Computed values

[r2SCAN+rVV10 and r2SCAN] CsYZnTe3 (No. 63): hole–LO-phonon Fröhlich coupling α_h = 1.54, hole-polaron binding energy E_b = 28 meV, polaron effective mass m_p* (holes) = 0.59 m_0, average LO phonon energy = 19 meV
[r2SCAN] KZnP (No. 194): hole–LO-phonon Fröhlich coupling α_h = 0.842, hole-polaron binding energy E_b = 25 meV, average LO phonon energy = 30 meV
[r2SCAN] BaO2 (barium peroxide) (No. 14): hole–LO-phonon Fröhlich coupling α_h = 10.2, average LO phonon energy = 41 meV
[r2SCAN] YZnAsO (No. 129): hole–LO-phonon Fröhlich coupling α_h = 1.29, hole-polaron binding energy E_b = 44 meV, polaron effective mass m_p* (holes) = 0.60 m_0, average LO phonon energy = 34 meV